1. CuBSe2 (C2/m, monoclinic): r²SCAN √⟨u_a²⟩ of Se at 298 K 0.093 Å, √⟨u_b²⟩ of Se at 298 K 0.103 Å, rms vibrational amplitude of selenium in the c direction at 298 K 0.106 Å